Calculated properties

formula	symmetry	functional	remark	result
monoclinic La₂FeRhGe₄	Pm	GGA-PBEsol	-	cell volume V 155.1 Å³; number of atoms in the cell 8
AsTlF6	R-3	r²SCAN	-	cell volume V (hexagonal axes, 24 atoms) 362.5 Å³
tetragonal BaSr₂MgO	P4/mmm	r2SCAN+rVV10	-	cell volume V (5 atoms) 155.2 Å³
CdHg5Te6	P31m	MACE-MPA-0 (machine-learned potential)	-	cell volume V 444.0 Å³; number of formula units Z 1
monoclinic AuSn	P2₁/m	r²SCAN	-	cell volume V (Z = 2) 88.67 Å³; volume per atom 22.17 Å³
trigonal ordered Sc₀.₅Al₀.₅N	P3m1	PET-OMAD-S (machine-learned potential)	-	cell volume V 146.9 Å³; number of atoms in the cell 12
Zr2GaN	C2/m	GGA-PBEsol	-	cell volume V (8 atoms) 125.7 Å³
hexagonal HfN	P6₃/mmc	r2SCAN+rVV10	-	cell volume V 46.12 Å³; number of atoms in the cell 4
tetragonal ZrMo₂Al₄	I4/mmm	r²SCAN	-	cell volume V (14 atoms) 229.5 Å³
tetragonal ZnMnP	P4/nmm	SOGGA	-	cell volume V (6 atoms) 76.03 Å³
triclinic RhSb₁₆Si₁₆Te₄₇	P1	r2SCAN+rVV10	-	cell volume V 2544 Å³; number of atoms in the cell 80; volume per atom 31.80 Å³
hexagonal CrS	P6₃/mmc	MACE-MPA-0 (machine-learned potential)	not the ground state	cell volume V 57.01 Å³; number of formula units Z 2
C14 HfAl₂	-	GGA-PBE	-	cell volume V 208.1 Å³; number of atoms in the cell 12
tetragonal GaAl₂PAs₂	I-4m2	GGA-PBEsol	-	cell volume V 264.0 Å³; number of formula units Z 2; volume per atom 22.00 Å³
monoclinic ordered Cd₀.₅Zn₀.₅Cl₂	C2/m	PBE+D3(BJ)	-	cell volume V 275.6 Å³; number of atoms in the cell 12; volume per atom 22.97 Å³
tetragonal CaPdRhP₂	I-4m2	r2SCAN+SOC	-	cell volume V 160.3 Å³; number of atoms in the cell 10
monoclinic C₁₁H₁₅N₃O₂	C2/c	r2SCAN+rVV10	-	cell volume V 1042 Å³; number of formula units Z 4
CuIn3P2S2	P-4m2	PBEsol+D3(BJ)	-	cell volume V 178.9 Å³; number of atoms in the cell 8
monoclinic W₃Se₂Br₁₂	C2/m	r2SCAN+rVV10	-	cell volume V (34 atoms) 982.9 Å³
rhombohedral K₂₄Hg₄BiAsTe₁₀	R3m	r2SCAN+rVV10	-	cell volume V (hexagonal axes, Z = 3) 4916 Å³
fluorite-type GeO₂	-	PET-OMAD-S (machine-learned potential)	-	cell volume V (Z = 4) 108.4 Å³; volume per atom 9.036 Å³
orthorhombic ordered W₀.₅Mo₀.₅N	Pnnm	PET-OMAD-S (machine-learned potential)	doubtful: the cells may differ in a second way, such as a distortion that only some of them made, so their differences needn't come from the stated change	cell volume V (8 atoms) 78.98 Å³; volume per atom 9.873 Å³
tetragonal NaCu₅Se₃	P4/nmm	HSE	-	cell volume V 313.6 Å³; number of formula units Z 2
Ag3InO6	C2/m	r²SCAN	-	cell volume V 260.6 Å³; number of atoms in the cell 20